{"formula": "YCo2Zn10", "sg": "#69", "xc": "r²SCAN", "E_f [eV/atom]": -0.2}
{"formula": "PdAu3In", "sg": "Cmcm", "case": "(110) surface, 8.0 Å film", "xc": "GGA-PBEsol", "vacuum work function [eV]": 4.8}
{"formula": "Cd3Zn4Se7", "sg": "#160", "xc": "GGA-PBEsol", "theoretical bandgap energy [eV]": 0.6}
{"formula": "Zr2WMo3", "sg": "#166", "xc": "GGA-PBEsol", "volume [A^3/atom]": 18}
{"formula": "FeNiAl2", "sg": "P4/mmm", "case": "(110) surface, ending in half a plane of FeNi over 2 Al", "xc": "r²SCAN", "vacuum work function [eV]": 4.0}
{"formula": "YAuAl", "sg": "#187", "xc": "r²SCAN", "distance between the nearest gold and aluminum atoms [Å]": 2.61, "distance between the nearest yttrium and aluminum atoms [Å]": 3.07, "distance between the nearest yttrium and gold atoms [Å]": 3.14}
{"formula": "Li2NiN", "sg": "#164", "xc": "r²SCAN", "rigidity modulus [GPa]": 43, "modulus of elasticity [GPa]": 110}
{"formula": "Tl3OCl", "sg": "#194", "xc": "r²SCAN+rVV10", "⟨q_Bader⟩(Tl) [e]": 0.65, "⟨q_Bader⟩(O) [e]": -1.18, "⟨q_Bader⟩(Cl) [e]": -0.76}
{"formula": "SrSnS3", "sg": "Pnma", "xc": "r²SCAN", "rms vibrational amplitude of Sr in the a direction at 298 K [Å]": 0.118, "RMS atomic displacement (Sr, b axis, 298 K) [Å]": 0.090, "root-mean-square displacement of strontium along the c axis at 298 K [Å]": 0.110, "rms vibrational amplitude of Sn in the a direction at 298 K [Å]": 0.094, "RMS atomic displacement (Sn, b axis, 298 K) [Å]": 0.083, "root-mean-square displacement of tin along the c axis at 298 K [Å]": 0.090}
{"formula": "TiGeSi", "sg": "Cmcm", "xc": "r²SCAN", "bulk modulus B [GPa]": 124}
{"formula": "C10H18CdO9", "sg": "#15", "xc": "r²SCAN+rVV10", "effective mass of electrons [m0]": 2.60}
{"formula": "B8O3S6", "sg": "C2", "xc": "r²SCAN+rVV10", "volume [A^3/atom]": 14}
{"formula": "SrCaCrNbO6", "sg": "#7", "xc": "r²SCAN+U", "effective mass of electrons [m0]": 1.50}
{"formula": "LaMg2Sb2", "sg": "#164", "xc": "PBEsol with spin–orbit coupling", "phonon energy at 50% accumulation of the 77 K electrical resistivity [meV]": 7.7}
{"formula": "Hf2NbC3", "sg": "#164", "xc": "r²SCAN", "Fermi-level DOS projected onto Hf 5d orbitals (per eV per Hf atom)": 0.16, "Fermi-level DOS projected onto Nb 4d orbitals (per eV per Nb atom)": 0.63, "Fermi-level DOS projected onto C 2p orbitals (per eV per C atom)": 0.16}
{"formula": "GdCmZr2O7", "sg": "#74", "xc": "r²SCAN", "conduction-band density-of-states effective mass [m0]": 0.69, "effective density of states for electrons at T = 300 K [cm^-3]": 1.4e+19, "CB1–CB2 separation within the CBM spin channel [eV]": 0.78, "hole effective mass mp* [m0]": 8.4, "valence band DOS mass [m0]": 13, "Nv at 300 K [cm^-3]": 1.2e+21}
{"formula": "ScPt4Al3", "sg": "#166", "case": "neutral scandium vacancy (V_Sc), 32-atom cell", "xc": "HSE12s", "electronic density of states near the Fermi level (within about 0.4 eV) [states/eV per atom]": 0.278}
{"formula": "cubic Zn2Ti3O8", "case": "dysprosium replacing zinc (Dy_Zn)", "xc": "r²SCAN with HSE06 band edges", "remark": "further charges may be stable", "full width at half maximum of the emission band at 300 K for hole capture at charge 0 [eV]": 0.61}
{"formula": "ZrSe2O6", "sg": "#164", "case": "-3% biaxial strain in the (0001) plane", "xc": "DSH", "theoretical minimum direct band gap [eV]": 6.761}
{"formula": "AsTe", "sg": "#225", "xc": "PBEsol with spin–orbit coupling", "superconducting gap Δ [meV]": 1.1, "superconducting gap spread [%]": 33, "λL [nm]": 25, "coherence length in the superconducting state [nm]": 150, "electronic specific heat coefficient γ including electron-phonon enhancement [mJ/(K² mol of formula units)]": 4.5, "sum of the spin-up and spin-down DOS at the Fermi energy [per eV per atom]": 0.50}
{"formula": "Nb4W", "sg": "#87", "xc": "GGA-PBEsol", "electronic density of states near the Fermi level (within about 0.2 eV) [states/eV per atom]": 1.123}
{"formula": "RbScO2", "sg": "#122", "xc": "SCAN", "effective mass of electrons [m0]": 0.46}
{"formula": "K2SrNpCl8", "sg": "#10", "xc": "r²SCAN+rVV10", "Np atomic magnetic moment μ(Np) [μ_B]": 2.91}
{"formula": "monoclinic ZrO2", "sg": "P21/c", "case": "Co on Zr's site, in the growth that favours it most", "xc": "r²SCAN with HSE06 band edges", "defect formation energy at the valence band maximum (q = 0) [eV]": 2.78, "defect formation energy at the valence band maximum (q = -1) [eV]": 4.18, "defect formation energy at the valence band maximum (q = -2) [eV]": 6.55}